formula, space group, case, functional, remark, result
CsFe₃Se₂O₆F₆(112̄2) slab, "P3̄m1, trigonal", "outermost layer O, subsurface a half layer of F, O, a half layer of Se, Fe, a half layer of F, F, O, O, CsFe and O, from the bulk band edges", DFT-HSE06, -, CBM depth below vacuum 4.83 eV
P63mc CdSe(11-20) on P42/nmc ZrO2(001), -, -, r2SCAN+rVV10, -, interface separation energy 0.484 J/m^2; minimum interfacial distance 2.31 Å; interface dipole potential step ΔV -0.392 eV
Mg₂SiGeP₄, "I4̄, tetragonal", -, DFT-r2SCAN, -, m_h* (harmonic average over directions) 0.359 m_0
Be₄ZnS₂Se₃, "Imm2, orthorhombic", -, DFT-PBEsol, -, volume per atom 16.7 Å3/atom
AlGa3P2AsSb, Pmm2, -, DFT-PBEsol, doubtful, CBM effective mass 0.11 m_0
Ba2(OH)2ICl, P3m1, -, DFT-HSE06, -, computed min. direct gap 4.70 eV; computed band gap with SOC 4.35 eV; computed SOC-corrected minimum direct gap 4.35 eV
Pt₂PdAgO₆, "Cmmm, orthorhombic", -, DFT-r2SCAN, -, σ_abs/V for a small spherical nanoparticle in water at λ = 400–700 nm 10 μm²/μm³; σ_abs/V for a small spherical nanoparticle in water at λ = 700–1350 nm 2.2 μm²/μm³
SnIn₃O₆, "R3, rhombohedral", -, DFT-r2SCAN, -, "lowest principal plasma energy 3.17 eV; principal plasma energy ratio ħω_p,mid/ħω_p,max 1; flat-surface absorptance averaged over the solar spectrum 61 %; luminous transmittance in daylight (10 nm film) 96 %; negative of the ratio of the real to the imaginary part of the permittivity at 633 nm 0.00; optical reflectivity at a wavelength of 633 nm 3 %"